Computed values

According to r2SCAN, Ir3GeSi2 (Pnma) has a unit cell volume (24 atoms) of 349.4 Å³.

At the WC level, GeSn3O8 (Immm) shows a unit cell volume of 284.9 Å³ and a number of formula units Z of 2.

According to LDA, wurtzite AlSb has a unit cell volume of 115.3 Å³ and a number of atoms in the cell of 4.

At the PBE level, Cr4Mn3As3 (I4/mmm) shows a unit cell volume (Z = 2) of 271.6 Å³.

According to r2SCAN+D4, Cd(OH)2 (P-3m1) has a unit cell volume (5 atoms) of 48.95 Å³.

According to PBEsol, Ag2Ga4As2SeS3 (C2) has a unit cell volume of 531.0 Å³ and a number of formula units Z of 2.

According to SOGGA, CoPtIr2Ge2Si6 (Pm) has a unit cell volume (Z = 1) of 180.4 Å³.

At the RPBE level, Ti3PtSi4 (Pm) shows a unit cell volume (8 atoms) of 122.0 Å³ and a volume per atom of 15.25 Å³.

At the r2SCAN+rVV10 level, MoBr2Cl (Cmc21) shows a unit cell volume of 813.1 Å³ and a number of atoms in the cell of 32.

At the r2SCAN+rVV10 level, Heusler Co2VAl shows a unit cell volume of 185.8 Å³ and a number of formula units Z of 4.

At the r2SCAN level, CaCrS2 (P4/nmm) shows a unit cell volume (8 atoms) of 174.4 Å³.

At the LDA level, ScAgSn2 (P4/mmm) shows a unit cell volume of 81.12 Å³, a number of atoms in the cell of 4 and a volume per atom of 20.28 Å³.

At the HSE06 level, Pb2Zn2S3Te (Amm2) shows a unit cell volume of 448.8 Å³, a number of formula units Z of 2 and a volume per atom of 28.05 Å³.

According to r2SCAN, InGa2PSb2 (Cm) has a unit cell volume of 330.9 Å³ and a number of atoms in the cell of 12.

According to r2SCAN0, LiMgVO4 (Cmcm) has a unit cell volume of 293.7 Å³ and a number of formula units Z of 4.

At the r2SCAN level, Mg2Si2As3P (C2) shows a unit cell volume of 362.9 Å³ and a number of formula units Z of 2.